{"formula": "Nb3GaN6", "sg": "Pnma", "xc": "r²SCAN", "density [g/cm³]": 6.05, "energy above competing phases [meV/atom]": 170, "cohesive energy [eV/atom]": 5.91}
{"formula": "amorphous (Al2O3)0.653(SrO)0.347", "xc": "r2SCAN+rVV10", "remark": "a learned potential made the glass", "density [g/cm³]": 3.37}
{"formula": "CuLaBaH4O", "sg": "Ama2", "xc": "r²SCAN", "density [g/cm³]": 5.05, "energy above competing phases [meV/atom]": 69, "cohesive energy [eV/atom]": 3.86}
{"formula": "HfV3In2C2", "sg": "P3m1", "xc": "r²SCAN", "density [g/cm³]": 8.42}
{"formula": "amorphous Al62Si38 oxynitride with 50% N", "xc": "r2SCAN+rVV10", "remark": "a learned potential made the glass", "density [g/cm³]": 3.07}
{"formula": "vacancy-ordered double perovskite Cs2TeBr6", "sg": "Fm-3m", "xc": "r2SCAN+rVV10", "density [g/cm³]": 4.52, "energy above competing phases [meV/atom]": -115, "cohesive energy [eV/atom]": 2.69}
{"formula": "Y2TaS5", "sg": "C2/m", "xc": "r2SCAN+rVV10", "density [g/cm³]": 5.50, "energy above competing phases [meV/atom]": 92, "cohesive energy [eV/atom]": 5.93, "states at Fermi level [per eV per atom]": 0.12}
{"formula": "CoBiO3", "sg": "Cc", "xc": "r2SCAN+U", "density [g/cm³]": 8.57, "energy above competing phases [meV/atom]": 91}
{"formula": "Zr2TlAsTe2", "sg": "P-3m1", "xc": "r2SCAN+rVV10", "density [g/cm³]": 7.48, "energy above competing phases [meV/atom]": -10, "cohesive energy [eV/atom]": 4.74, "states at Fermi level [per eV per atom]": 0.28}
{"formula": "ZnBa2SeO6", "sg": "Fm-3m", "xc": "r²SCAN", "density [g/cm³]": 6.732, "mean distance to the nearest neighbour [Å]": 2.068, "lattice constant a [Å]": 7.980, "mean distance from the Zn site to its 6 nearest neighbours [Å]": 2.150}
{"formula": "amorphous (Nb2O5)0.5(Ta2O5)0.5", "xc": "r2SCAN+rVV10", "remark": "a learned potential made the glass", "density [g/cm³]": 5.82}
{"formula": "Ga2ZnLa3", "sg": "P-3m1", "xc": "r²SCAN", "density [g/cm³]": 6.41, "energy above competing phases [meV/atom]": 41, "cohesive energy [eV/atom]": 3.69, "states at Fermi level [per eV per atom]": 0.84}
{"formula": "PtMo2", "sg": "Cmcm", "xc": "r²SCAN", "density [g/cm³]": 13.80, "energy above competing phases [meV/atom]": 142, "states at Fermi level [per eV per atom]": 0.75}
{"formula": "Ni3Al2O8", "sg": "C2/m", "xc": "r²SCAN", "density [g/cm³]": 5.00, "cohesive energy [eV/atom]": 5.16, "states at Fermi level [per eV per atom]": 0.13}
{"formula": "laitakarite (Bi4Se3)", "xc": "r2SCAN+D4", "density [g/cm³]": 8.22, "energy above competing phases [meV/atom]": 6, "states at Fermi level [per eV per atom]": 0.05}
{"formula": "TbCrB4", "sg": "Pbam", "xc": "r²SCAN", "density [g/cm³]": 7.11, "energy above competing phases [meV/atom]": -111, "states at Fermi level [per eV per atom]": 0.04}